First-principles data

Y₃CuN in Cmcm by r2SCAN => unit-cell volume (Z = 4) 416.0 Å³
Ta₅Nb₄Fe in P4/mmm by r2SCAN => unit-cell volume (10 atoms) 173.3 Å³
Ge3Si in P3m1 by GFN1-xTB (tight binding) => unit-cell volume 284.8 Å³, number of formula units Z 3, volume per atom 23.73 Å³
Sr₂ZrSnO₆ in Pmm2 by PBEsol => unit-cell volume (Z = 1) 137.9 Å³
NbSe2IBr in P-1 by r²SCAN+rVV10 => unit-cell volume (10 atoms) 280.4 Å³
D8m V₅Si₃ by BEEF-vdW => unit-cell volume 416.6 Å³, number of formula units Z 4, volume per atom 13.02 Å³
RhAsI in P3m1 by PBE+D3(BJ) => unit-cell volume (Z = 1) 66.46 Å³
RbK₂F₃ in Immm by LDA => unit-cell volume 230.2 Å³, number of atoms in the cell 12, volume per atom 19.18 Å³
WNbS₄ in P6̄m2 by PBE+D3(BJ) => unit-cell volume 107.9 Å³, number of atoms in the cell 6, volume per atom 17.99 Å³
BeV2O6 in I4/mmm by r2SCAN => unit-cell volume 817.6 Å³, number of formula units Z 4, volume per atom 22.71 Å³
Bi2TaSbO8 in Cmmm by r2SCAN => unit-cell volume (24 atoms) 341.9 Å³, volume per atom 14.24 Å³
CsErTe₂ in R3̄m by r2SCAN (remark: not the ground state; doubtful: the cell isn't fully relaxed) => unit-cell volume (hexagonal axes, Z = 3) 476.8 Å³
sinoite (Si₂ON₂) by r2SCAN => unit-cell volume (Z = 4) 237.4 Å³
Bi₂SeS₂ in R3̄m by r²SCAN+rVV10 => unit-cell volume (hexagonal axes) 407.2 Å³, number of formula units Z 3
BaHfCr₂O₇ in Imma by PET-OMat-S (machine-learned potential) => unit-cell volume (Z = 4) 550.4 Å³, volume per atom 12.51 Å³
Tl2PmSmSe4 in P2/m by r²SCAN+rVV10 => unit-cell volume (Z = 1) 238.1 Å³, volume per atom 29.76 Å³
DyReSi₂ in Cmcm by r2SCAN => unit-cell volume (16 atoms) 285.0 Å³
In₂Sn in C2/m by r2SCAN => unit-cell volume (12 atoms) 321.2 Å³, volume per atom 26.77 Å³
AgI in Pc by r²SCAN+D4 => unit-cell volume (Z = 6) 404.6 Å³
ZnBe2Se3 in Imm2 by HSE06 => unit-cell volume (Z = 2) 226.7 Å³
Co2GeSi in P21 by LDA => unit-cell volume (8 atoms) 88.40 Å³
ordered Si₀.₅Sn₀.₅ in P6₃mc by r2SCAN => unit-cell volume 108.8 Å³, number of atoms in the cell 4
Ta₂RhB₂ in P4/mnc by PBE => unit-cell volume 239.4 Å³, number of formula units Z 4
Rb₂CrI₅ in Cm by r²SCAN+U+rVV10 => unit-cell volume 695.0 Å³, number of formula units Z 2
B2 MgLa in Pm-3m by HSE03 => unit-cell volume 62.92 Å³, number of atoms in the cell 2
RuCu₂Al in Pmmm by LDA => unit-cell volume 48.52 Å³, number of atoms in the cell 4
Be₃Cd₅S₈ in R3m by PET-MAD-S 1.6 (machine-learned potential) => unit-cell volume (hexagonal axes) 1007 Å³, number of formula units Z 3
Ru₂Ga₂Ge in P3̄m1 by HSE06 => unit-cell volume 76.79 Å³, number of formula units Z 1
ScMg₅ in C2/m by r2SCAN => unit-cell volume (12 atoms) 274.2 Å³
CoPt₂Ge₄ in C2/m by SevenNet-l3i5 (machine-learned potential) => unit-cell volume 227.9 Å³, number of formula units Z 2
Zr₂Co₃Ni in R3̄m by PET-OMAD-S (machine-learned potential) => unit-cell volume (hexagonal axes, 18 atoms) 237.1 Å³, volume per atom 13.17 Å³
HgAu2GeTe2Se2 in C2 by r²SCAN+rVV10 => unit-cell volume (Z = 2) 438.9 Å³, volume per atom 27.43 Å³